According to DFT-HSE06, the boron-hydrogen pair (B_Si–H_i) in beta-trisilicon tetranitride has a net magnetic moment of the defect with charge 0 of 0 μ_B and a net magnetic moment of the defect with charge -2 of 0 μ_B. According to DFT-HSE06, the magnesium-tin pair (Mg_Zn–Sn_Zn) in wurtzite zinc(II) oxide has a net magnetic moment of the defect with charge +2 of 0 μ_B and a net magnetic moment of the defect with charge +1 of 1 μ_B. According to DFT-HSE06, the indium-nitrogen pair (In_Ga–N_O) in monoclinic gallia has a net magnetic moment of the defect with charge +1 of 0 μ_B, a net magnetic moment of the defect with charge 0 of 1 μ_B and a net magnetic moment of the defect with charge -1 of 0 μ_B. According to DFT-HSE06, P on Te's site in zinc-blende CdTe (F-43m) (remark: the host may rearrange around P_Te(+1)) has a net magnetic moment of the defect with charge +1 of 0 μ_B. At the DFT-HSE06 level, the hydrogen-nitrogen pair (H_i–N_i) in m-hafnium dioxide (remark: H_i–N_i(-2) can rearrange into a lower defect; the host may rearrange around H_i–N_i(-2); H_i–N_i can rearrange into a lower defect) shows a net magnetic moment of the defect with charge -2 of 0 μ_B. At the DFT-HSE06 level, the magnesium-lithium pair (Mg_Ga–Li_i) in cubic gallium(III) arsenide shows a net magnetic moment of the defect with charge 0 of 0 μ_B. According to DFT-HSE06, a vacancy of C next to interstitial H in 4H-SiC (P63mc) has a net magnetic moment of the defect with charge +3 of 0 μ_B, a net magnetic moment of the defect with charge +1 of 0 μ_B, a net magnetic moment of the defect with charge 0 of 1 μ_B and a net magnetic moment of the defect with charge -1 of 0 μ_B. At the DFT-HSE06 level, S on As's site next to a vacancy of Ga in CuAu-I ordered InGaAs2 (P-4m2) (an ordered alloy) (remark: S_As–v_Ga(0) may not be converged) shows a net magnetic moment of the defect with charge 0 of 0 μ_B.